| Formula | Symmetry | Case | Method | Remark | Result |
|---|---|---|---|---|---|
| WMoSn | I4/mmm | - | DFT (r2SCAN) | - | distance between the nearest tungsten and molybdenum atoms 2.68 Å; NN Sn–Sn separation 2.85 Å |
| trigonal Y2NiGa3 | P3m1 | - | DFT (r2SCAN) | - | lightness (L*) 80; a* coordinate in CIELAB color space 0.00; color parameter b* 9; CIELAB chroma C* 9 |
| tetragonal TiCo5Al4 | P4/mmm | - | TM | - | electronic density of states near the Fermi level (within about 0.2 eV) 0.433 states/eV per atom; spin polarization near the Fermi level 40.17 %; largest atomic spin magnetic moment 0.426 Bohr magnetons |
| P-3m1 ZrSe2(0001) on Fddd Ag2SeO4(001) | - | - | r²SCAN+rVV10 | - | work of separation (WoS) 0.31 J m⁻²; shortest distance across the interface 2.90 Å; interfacial dipole -0.59 eV |
| monoclinic Y2CoSn2 | C2/m | - | DFT (r2SCAN) | - | highest spin moment in any atom-centred sphere 1.40 Bohr magnetons |
| orthorhombic Sr3MnAs3 | Pnma | - | r²SCAN+rVV10 | without LO-TO splitting | maximum zone-center phonon frequency (no LO-TO splitting) 217 cm-1 |
| tetragonal Ca2Pd4Ga3Ge | P-4m2 | - | DFT (r2SCAN) | - | distance between the nearest palladium and gallium atoms 2.48 Å; distance between the nearest palladium and germanium atoms 2.53 Å; distance between the nearest calcium and palladium atoms 3.23 Å |
| tetragonal MgMnSe2 | P4/mmm | 3 + 3 superlattice | PET-OMat-S (machine-learned potential) | not the ground state | V/N 20.6 Å³/atom |